First-principles data

Compound, Symmetry, Method, Result
trigonal SrNiTeO₆, #149, HSE06, unit-cell volume (9 atoms) 118.0 Å³
orthorhombic LiTlTiO₃, #63, r2SCAN, unit-cell volume (Z = 4) 314.6 Å³
trigonal Pb₂Bi₂Te₅, #164, r²SCAN+rVV10, unit-cell volume 311.5 Å³; number of formula units Z 1
monoclinic SrRhBi, #11, r²SCAN+SOC, unit-cell volume (6 atoms) 180.2 Å³
tetragonal SrCoCdGa₂, #123, MACE-MPA-0 (machine-learned potential), unit-cell volume 108.8 Å³; number of formula units Z 1; volume per atom 21.76 Å³
trigonal HfZrSnS₆, #156, PBE+D3(BJ), unit-cell volume 197.4 Å³; number of formula units Z 1
tetragonal Fr₂PdH₄, #139, M06-SX, unit-cell volume 363.9 Å³; number of formula units Z 2
Mg4SnGeSi2N8, P1, PBEsol, unit-cell volume 187.2 Å³; number of formula units Z 1